Calculated properties

Crystal	Symmetry	Method	Result
La4 Mn3 Ru1 Si4	#115	r²SCAN	unit-cell volume (12 atoms) 261.1 Å³
C49 HfSi2	Cmcm	r²SCAN	unit cell volume (12 atoms) 194.2 Å³; volume per atom 16.19 Å³
Cd1 Rb2 Sn1 Te4	#121	r²SCAN	unit-cell volume (Z = 2) 598.9 Å³
Na3AsF6	Aem2	r²SCAN	unit-cell volume (Z = 4) 567.2 Å³
Sr2Ni4SiGe3	Amm2	MACE-MPA-0 (machine-learned potential)	unit cell volume 356.5 Å³; number of formula units Z 2
Al4 Co6 Ga2 In1 Zn1	#12	r²SCAN	unit-cell volume 371.9 Å³; number of formula units Z 2
Hg6 S1 Se5	#146	Stillinger-Weber (force field)	unit cell volume (hexagonal axes) 993.9 Å³; number of atoms in the cell 36
Nb2 Pd1	#129	r²SCAN	volume of the conventional unit cell (Z = 2) 102.0 Å³
Ag1 La2 Se1	#63	r²SCAN	cell volume (16 atoms) 465.6 Å³
Ga1 Li1 Pd1 Zr1	#216	PET-OMAD-S (machine-learned potential)	volume of the conventional unit cell (Z = 4) 247.0 Å³; volume per atom 15.43 Å³
Cu3 Ga2 Sc1	#194	MACE-MPA-0 (machine-learned potential)	cell volume V (12 atoms) 177.8 Å³
Hg1 Pb2 S2 Se1	#156	PBE+U	cell volume (6 atoms) 156.5 Å³